Compound  Symmetry  Functional  Phonon free energy at 50 K [meV/atom]  Phonon free energy at 100 K [meV/atom]  Phonon free energy at 200 K [meV/atom]  Phonon free energy at 298 K [meV/atom]  Phonon free energy at 600 K [meV/atom]  Phonon free energy at 1000 K [meV/atom]
orthorhombic Bi2GeS4  Pnma, No. 62  r²SCAN+rVV10  27  21  -2  -37  -186  -443
monoclinic ZrCoCa2O6  P21/c, No. 14  r²SCAN+U  64  63  55  40  -44  -211
trigonal MnZnSe2  P3m1, No. 156  r2SCAN  27  22  0.0  -33  -178  -430
rhombohedral LaSrAsSe  R3m, No. 160  r²SCAN+rVV10  22  17  -8  -44  -198  -463
hieratite (K2SiF6)  -  r2SCAN  58  55  41  19  -87  -283
Janus SnSeS  P3m1  r²SCAN+rVV10  31  27  8  -22  -156  -394
tetragonal ScNdGe  I4/mmm, No. 139  r2SCAN  25  20  -2  -35  -182  -437
orthorhombic In3PS3  Pmn21, No. 31  r²SCAN+rVV10  35  30  10  -20  -154  -392
monoclinic Sn9TiO20  C2/m, No. 12  r2SCAN  71  70  63  48  -31  -191
MnTi(BO3)2  R-3  r²SCAN+U  99  98  93  81  17  -120
hexagonal Sm2OSeF2  P63/m, No. 176  r2SCAN  43  40  26  2  -111  -320
tetragonal In2GeS  I-42d, No. 122  r²SCAN+rVV10  28  22  -1  -35  -182  -437
CsBeF3  Pnma  r2SCAN  59  55  37  10  -106  -317
triclinic GaPdF6  P-1, No. 2  r2SCAN  55  53  42  23  -74  -259
tetragonal PdFeO4  I41md, No. 109  r²SCAN+U  69  68  61  46  -34  -195
double perovskite RuLa2LiO6  -  r2SCAN  60  58  48  29  -64  -243
monoclinic PtSiSb  P21/c, No. 14  r2SCAN  37  34  17  -10  -134  -358
monoclinic HgMg2Te3  Cc, No. 9  r²SCAN+rVV10  23  15  -13  -53  -218  -496
orthorhombic V4YLa3O16  C222, No. 21  r2SCAN  69  67  57  39  -51  -225
high-pressure cubic PdF2  -  r2SCAN  45  43  30  8  -101  -303
Mg2GeS4  Pnma  r2SCAN  44  42  29  6  -103  -307
Ca3In2Si3O12  Ia-3d  r2SCAN  80  79  72  59  -16  -168
tetragonal Rh2SrGe2  I4/mmm, No. 139  r2SCAN  30  27  8  -22  -156  -394
cubic Be22Re  Fd-3m, No. 227  r2SCAN  92  92  89  80  25  -101
α-Ta2C  -  r2SCAN  59  57  45  24  -76  -265
tetragonal WAlSr2O6  I4/mmm, No. 139  r²SCAN+U  64  62  52  34  -56  -233
MgV2O4  I41/a  r²SCAN+U  74  73  68  56  -15  -164